{"formula": "RuAl(100) [Pm3̄m]/SnO₂(100) [P4₂/mnm] contact, coincidence cell 2", "xc": "r2SCAN+rVV10 with HSE06 band edges", "remark": "this method failed a lab check: a barrier's change between two metals on one substrate", "electron barrier [eV]": -0.170, "hole barrier [eV]": 3.02}
{"formula": "6H-SiC(0001̄)–CuSe₂ interface", "xc": "r2SCAN with HSE06 band edges", "remark": "this method failed its lab check", "electron barrier [eV]": 1.58, "hole barrier [eV]": 1.33}
{"formula": "Zr3Si2 on Si(111), with segregated Te", "xc": "r2SCAN with HSE06 band edges", "remark": "this method failed its lab check", "electron barrier [eV]": 0.09, "hole barrier [eV]": 1.03}
{"formula": "ZnO(0001̄)–PtSn₂ interface", "xc": "r2SCAN with HSE06 band edges", "remark": "this method failed its lab check", "electron barrier [eV]": 0.58, "hole barrier [eV]": 1.92}
{"formula": "a-B₀.₉Y₀.₁O₁.₅ on a GaN substrate", "xc": "r2SCAN with hybrid band edges", "remark": "a learned potential made the glass; this method failed a lab check: barrier for electrons", "electron barrier [eV]": 3.796}
{"formula": "LuMg(110) [Pm3̄m]/Te(101̄0) [P3₁21] contact", "xc": "r2SCAN+rVV10 with HSE06 band edges", "remark": "this method failed a lab check: a barrier's change between two metals on one substrate", "electron barrier [eV]": 0.44, "hole barrier [eV]": -0.03}
{"formula": "Fm-3m Au(111) on P21/c Mg3P2O8(011)", "xc": "r2SCAN+rVV10 with HSE06 band edges", "remark": "this method failed a lab check: a barrier's change between two metals on one substrate", "electron barrier [eV]": 3.58, "hole barrier [eV]": 3.66}
{"formula": "PdGe on ZnO(10-10)", "xc": "r2SCAN with HSE06 band edges", "remark": "this method failed its lab check", "electron barrier [eV]": 0.20, "hole barrier [eV]": 2.30}
{"formula": "3C-SiC(001)–PdPb₂ interface", "xc": "r2SCAN with HSE06 band edges", "remark": "this method failed its lab check", "electron barrier [eV]": 0.71, "hole barrier [eV]": 1.51}
{"formula": "AlGaN₂(101̄0)–Zr₂Cu interface", "xc": "r2SCAN with HSE06 band edges", "remark": "this method failed its lab check", "electron barrier [eV]": 1.13, "hole barrier [eV]": 3.05}
{"formula": "AlGaN₂(0001)–Ca₂In interface", "xc": "r2SCAN with HSE06 band edges", "remark": "this method failed its lab check", "electron barrier [eV]": 1.87, "hole barrier [eV]": 2.32}
{"formula": "β-Ga₂O₃(001)–Zr₃Cu₄Si₂ interface", "xc": "r2SCAN with HSE06 band edges", "remark": "this method failed its lab check", "electron barrier [eV]": -0.02, "hole barrier [eV]": 4.21}